| crystal | space group | functional | result |
|---|---|---|---|
| InCr2BS6 | Pnma | r²SCAN+rVV10 | cell volume V 712.4 Å³; number of atoms in the cell 40 |
| Sr23PtNb4O32 | Amm2 | DFT-r2SCAN | volume of the unit cell (120 atoms) 2081 Å³ |
| rutile SnO2 | - | DFT-r2SCAN | cell volume (Z = 2) 72.79 Å³ |
| Cd3Hg9S10Se2 | Pm | PET-OMAD-S (machine-learned potential) | unit cell volume 617.1 Å³; number of atoms in the cell 24 |
| TiCuAl | Amm2 | DFT-r2SCAN | volume of the conventional unit cell (24 atoms) 348.2 Å³ |
| YbAgSb | F-43m | DFT-HSE06 | volume of the unit cell (12 atoms) 318.9 Å³ |
| CaIn2 | P63/mmc | PET-OMat-S (machine-learned potential) | unit cell volume 166.9 Å³; number of atoms in the cell 6 |
| In3Al2BN6 | Cm | DFT-PBE | unit cell volume (Z = 2) 294.5 Å³ |